Simulation summary

PET-OMat-S (machine-learned potential) run on ordered Mg0.5Cd2.5Pt2Au in I4/mmm, tetragonal finished: unit cell volume (24 atoms) = 429.7 Å³, volume per atom = 17.91 Å³
DFT (PBEsol) run on AlIrLiTa in F-43m, cubic finished: unit cell volume (Z = 4) = 227.8 Å³, volume per atom = 14.24 Å³
LAK run on CdHgTe2 in P-4m2, tetragonal finished: unit cell volume = 151.0 Å³, number of formula units Z = 1, volume per atom = 37.75 Å³
SG4 run on As2Au3KNa2 in R-3m, rhombohedral finished: unit cell volume (hexagonal axes, Z = 3) = 561.1 Å³
PET-OMAD-S (machine-learned potential) run on AgAl3 in R-3m finished: unit cell volume (hexagonal axes) = 194.1 Å³, number of formula units Z = 3
DFT (PBEsol) run on LaZnSi in P-6m2 finished: unit cell volume (3 atoms) = 65.31 Å³, volume per atom = 21.77 Å³
MACE-MPA-0 (machine-learned potential) run on Au5TiZn4 in P4/mmm, tetragonal finished: unit cell volume = 164.0 Å³, number of formula units Z = 1
TPSS run on CoB in Pnma finished: unit cell volume = 60.68 Å³, number of atoms in the cell = 8
DFT (r2SCAN) run on α-diplatinum silicide finished: unit cell volume (6 atoms) = 92.58 Å³
PET-MAD-S 1.6 (machine-learned potential) run on CdHg4SSe4 in Imm2 finished: unit cell volume (20 atoms) = 577.2 Å³, volume per atom = 28.86 Å³
r2SCAN+rVV10 run on C6H9ClN2O6S in P21, monoclinic finished: unit cell volume (Z = 2) = 480.0 Å³
PET-OMat-S (machine-learned potential) run on AlCu in Cmcm, orthorhombic finished: unit cell volume = 109.3 Å³, number of atoms in the cell = 8
r2SCAN+rVV10 run on Cs3Ge11KSi12 in Pm-3n, cubic finished: unit cell volume = 1194 Å³, number of formula units Z = 2, volume per atom = 22.12 Å³
PBEsol+D3(BJ) run on cubic AlLaO3 in Pm-3m finished: unit cell volume = 52.55 Å³, number of formula units Z = 1, volume per atom = 10.51 Å³
DFT (r2SCAN) run on CuMgZn in Imma, orthorhombic finished: unit cell volume = 178.0 Å³, number of atoms in the cell = 12
DFT (r2SCAN) run on Nb2InN in P-3m1 finished: unit cell volume = 127.2 Å³, number of atoms in the cell = 8
DFT (r2SCAN) run on Fe2Ge in P-62m, hexagonal finished: unit cell volume (9 atoms) = 112.5 Å³, volume per atom = 12.50 Å³
PET-MAD-S 1.6 (machine-learned potential) run on NbVO5 in Cm finished: unit cell volume (Z = 2) = 183.9 Å³, volume per atom = 13.14 Å³
r2SCAN+rVV10 run on SrSCl in Cmce finished: unit cell volume = 619.4 Å³, number of formula units Z = 8
DFT (r2SCAN) run on Au2HfZn in Fm-3m, cubic finished: unit cell volume = 279.5 Å³, number of atoms in the cell = 16
DFT (PBEsol) run on CsI in Fm-3m finished: unit cell volume = 444.5 Å³, number of atoms in the cell = 8
r2SCANh run on Cd2Sn2Sb3P in C2 finished: unit cell volume = 512.8 Å³, number of atoms in the cell = 16
DFT (PBEsol) run on Al2InN2P in P3m1, trigonal finished: unit cell volume = 91.03 Å³, number of formula units Z = 1
r2SCAN+SOC run on CaN6 in P21/m finished: unit cell volume (14 atoms) = 183.2 Å³
optB86b-vdW run on AsAuBiIn in P-3m1, trigonal finished: unit cell volume (8 atoms) = 272.9 Å³
DFT (LDA) run on F3Li3MoO3 in R3, rhombohedral finished: unit cell volume (hexagonal axes, 30 atoms) = 287.9 Å³
DFT (r2SCAN) run on AgNi2Pt3 in P4/mmm, tetragonal finished: unit cell volume (6 atoms) = 84.90 Å³
DFT (r2SCAN) run on ZrRh3B in Pm-3m finished: unit cell volume (Z = 1) = 69.45 Å³, volume per atom = 13.89 Å³
DFT (PBEsol) run on LaAu4Ag in F-43m finished: unit cell volume (24 atoms) = 475.5 Å³
GFN1-xTB (tight binding) run on Co3NiSi8 in C2/m, monoclinic finished: unit cell volume = 333.5 Å³, number of atoms in the cell = 24
DFT (r2SCAN) run on Fe2GeHMn in P4/mmm, tetragonal finished: unit cell volume (Z = 1) = 51.95 Å³
PET-OMAD-S (machine-learned potential) run on Ag4BaSb2 in P42/mnm, tetragonal finished: unit cell volume (14 atoms) = 325.5 Å³, volume per atom = 23.25 Å³